Compound	Symmetry	Case	Theory	Remark	Result
In2F3	C2/m	p-type carriers	HSE06 + SOC	-	thermoelectric power (TEP) at 300 K with doping of 1e+18 per cubic centimetre 519 μV K⁻¹; thermoelectric power (TEP) at 300 K with doping of 1e+19 per cubic centimetre 323 μV K⁻¹; thermoelectric power (TEP) at 300 K with doping of 1e+20 per cubic centimetre 144 μV K⁻¹; thermoelectric power (TEP) at 300 K with doping of 1e+21 per cubic centimetre 34 μV K⁻¹
TaRhSi	Pnma	p-type carriers	r²SCAN + SOC	The undoped crystal's own electrons and holes change the coefficient by 10 μV/K or more up to 10²¹ per cm³ at 300 K, up to 10²¹ at 600 K and up to 10²¹ at 900 K, and the second set's often at heavier doping and lower temperature too. Those values hang on the overlap, and on giving electrons and holes the same relaxation time. HSE06 gives these bands no gap	thermoelectric power (TEP) at 300 K with doping of 1e+18 per cubic centimetre 12 μV K⁻¹; thermoelectric power (TEP) at 300 K with doping of 1e+19 per cubic centimetre 12 μV K⁻¹; thermoelectric power (TEP) at 300 K with doping of 1e+20 per cubic centimetre 13 μV K⁻¹; thermoelectric power (TEP) at 300 K with doping of 1e+21 per cubic centimetre 11 μV K⁻¹
Ru2B3	P63/mmc	p-type carriers	r²SCAN + SOC	The undoped crystal's own electrons and holes change the coefficient by 10 μV/K or more up to 10²¹ per cm³ at 300 K, up to 10²¹ at 600 K and up to 10²¹ at 900 K, and the second set's often at heavier doping and lower temperature too. Those values hang on the overlap, and on giving electrons and holes the same relaxation time. r2SCAN can close a real gap	thermoelectric power (TEP) at 300 K with doping of 1e+18 per cubic centimetre 2 μV K⁻¹; thermoelectric power (TEP) at 300 K with doping of 1e+19 per cubic centimetre 2 μV K⁻¹; thermoelectric power (TEP) at 300 K with doping of 1e+20 per cubic centimetre 2 μV K⁻¹; thermoelectric power (TEP) at 300 K with doping of 1e+21 per cubic centimetre 2 μV K⁻¹
Ag2SnSeS2	Cmc21	conduction-band electrons	HSE06 + SOC	-	thermoelectric power (TEP) at 300 K with doping of 1e+18 per cubic centimetre -250 μV K⁻¹; thermoelectric power (TEP) at 300 K with doping of 1e+19 per cubic centimetre -93 μV K⁻¹; thermoelectric power (TEP) at 300 K with doping of 1e+20 per cubic centimetre -26 μV K⁻¹
CdZnTeSe	I212121	holes	HSE06 + SOC	-	thermoelectric power (TEP) at 300 K with doping of 1e+18 per cubic centimetre 416 μV K⁻¹; thermoelectric power (TEP) at 300 K with doping of 1e+19 per cubic centimetre 238 μV K⁻¹; thermoelectric power (TEP) at 300 K with doping of 1e+20 per cubic centimetre 112 μV K⁻¹; thermoelectric power (TEP) at 300 K with doping of 1e+21 per cubic centimetre 35 μV K⁻¹
HfTiO4	P2/c	electrons	HSE06 + SOC	-	thermoelectric power (TEP) at 300 K with doping of 1e+18 per cubic centimetre -702 μV K⁻¹; thermoelectric power (TEP) at 300 K with doping of 1e+19 per cubic centimetre -504 μV K⁻¹; thermoelectric power (TEP) at 300 K with doping of 1e+20 per cubic centimetre -308 μV K⁻¹; thermoelectric power (TEP) at 300 K with doping of 1e+21 per cubic centimetre -137 μV K⁻¹
CuBe2GaTe4	I-42m	conduction-band electrons	HSE06 + SOC	-	thermoelectric power (TEP) at 300 K with doping of 1e+18 per cubic centimetre -355 μV K⁻¹; thermoelectric power (TEP) at 300 K with doping of 1e+19 per cubic centimetre -170 μV K⁻¹; thermoelectric power (TEP) at 300 K with doping of 1e+20 per cubic centimetre -51 μV K⁻¹
LT-zirconium molybdate	-	conduction-band electrons	HSE06 + SOC	-	thermoelectric power (TEP) at 300 K with doping of 1e+18 per cubic centimetre -483 μV K⁻¹; thermoelectric power (TEP) at 300 K with doping of 1e+19 per cubic centimetre -288 μV K⁻¹; thermoelectric power (TEP) at 300 K with doping of 1e+20 per cubic centimetre -116 μV K⁻¹; thermoelectric power (TEP) at 300 K with doping of 1e+21 per cubic centimetre -27 μV K⁻¹
Sc3GaC	Pm-3m	p-type carriers	HSE06 + SOC	-	thermoelectric power (TEP) at 300 K with doping of 1e+18 per cubic centimetre -31 μV K⁻¹; thermoelectric power (TEP) at 300 K with doping of 1e+19 per cubic centimetre -30 μV K⁻¹; thermoelectric power (TEP) at 300 K with doping of 1e+20 per cubic centimetre -5 μV K⁻¹; thermoelectric power (TEP) at 300 K with doping of 1e+21 per cubic centimetre 41 μV K⁻¹
Ca2HfSnO6	P21/c	p-type carriers	r²SCAN + SOC	-	thermoelectric power (TEP) at 300 K with doping of 1e+18 per cubic centimetre 778 μV K⁻¹; thermoelectric power (TEP) at 300 K with doping of 1e+19 per cubic centimetre 580 μV K⁻¹; thermoelectric power (TEP) at 300 K with doping of 1e+20 per cubic centimetre 382 μV K⁻¹; thermoelectric power (TEP) at 300 K with doping of 1e+21 per cubic centimetre 193 μV K⁻¹
BaSiO3	R-3m	electrons	r²SCAN + SOC	-	thermoelectric power (TEP) at 300 K with doping of 1e+18 per cubic centimetre -390 μV K⁻¹; thermoelectric power (TEP) at 300 K with doping of 1e+19 per cubic centimetre -200 μV K⁻¹; thermoelectric power (TEP) at 300 K with doping of 1e+20 per cubic centimetre -64 μV K⁻¹
In2Se2S	I41md	holes	HSE06 + SOC	-	thermoelectric power (TEP) at 300 K with doping of 1e+18 per cubic centimetre 491 μV K⁻¹; thermoelectric power (TEP) at 300 K with doping of 1e+19 per cubic centimetre 302 μV K⁻¹; thermoelectric power (TEP) at 300 K with doping of 1e+20 per cubic centimetre 159 μV K⁻¹; thermoelectric power (TEP) at 300 K with doping of 1e+21 per cubic centimetre 73 μV K⁻¹
glaserite-type K3YV2O8	-	conduction-band electrons	HSE06 + SOC	-	thermoelectric power (TEP) at 300 K with doping of 1e+18 per cubic centimetre -606 μV K⁻¹; thermoelectric power (TEP) at 300 K with doping of 1e+19 per cubic centimetre -409 μV K⁻¹; thermoelectric power (TEP) at 300 K with doping of 1e+20 per cubic centimetre -222 μV K⁻¹; thermoelectric power (TEP) at 300 K with doping of 1e+21 per cubic centimetre -80 μV K⁻¹
PdP2O6	Pmna	p-type carriers	HSE06 + SOC	The holes are so heavy that they may hop rather than move in bands, which the calculation assumes	thermoelectric power (TEP) at 300 K with doping of 1e+18 per cubic centimetre 781 μV K⁻¹; thermoelectric power (TEP) at 300 K with doping of 1e+19 per cubic centimetre 583 μV K⁻¹; thermoelectric power (TEP) at 300 K with doping of 1e+20 per cubic centimetre 384 μV K⁻¹; thermoelectric power (TEP) at 300 K with doping of 1e+21 per cubic centimetre 187 μV K⁻¹
potassium orthogermanate	P-1	p-type carriers	HSE06 + SOC	The holes are so heavy that they may hop rather than move in bands, which the calculation assumes	thermoelectric power (TEP) at 300 K with doping of 1e+18 per cubic centimetre 729 μV K⁻¹; thermoelectric power (TEP) at 300 K with doping of 1e+19 per cubic centimetre 531 μV K⁻¹; thermoelectric power (TEP) at 300 K with doping of 1e+20 per cubic centimetre 334 μV K⁻¹; thermoelectric power (TEP) at 300 K with doping of 1e+21 per cubic centimetre 149 μV K⁻¹
Hf3Ir5B2	P4/mbm	p-type carriers	HSE06 + SOC	-	thermoelectric power (TEP) at 300 K with doping of 1e+18 per cubic centimetre 0 μV K⁻¹; thermoelectric power (TEP) at 300 K with doping of 1e+19 per cubic centimetre 0 μV K⁻¹; thermoelectric power (TEP) at 300 K with doping of 1e+20 per cubic centimetre 0 μV K⁻¹; thermoelectric power (TEP) at 300 K with doping of 1e+21 per cubic centimetre -1 μV K⁻¹